DFT results

With Boltzmann equation in the hybrid HSE06, we obtain for CaFe2O4-type strontium yttrate a ratio of coherences' conductivity κ_C to total lattice thermal conductivity at 300 K (Boltzmann equation, HSE06) of 12.00 %, a lattice thermal conductivity anisotropy κ_max/κ_min at 300 K (HSE06) of 2.57, a smallest principal value of the lattice thermal conductivity tensor at 300 K (HSE06) of 2.60 W/(m·K), an average frequency-normalised phonon broadening at 300 K at the HSE06 level of 2.6 % and a direction-averaged lattice thermal conductivity κ_lat at 300 K from the HSE06 phonon BTE of 4.02 W/(m·K). Measurements on SrY2O4 (Pnma) find a thermal conductivity of 7.6 W/(m K) (polycrystal, 300 K, 98.8% dense, laser flash).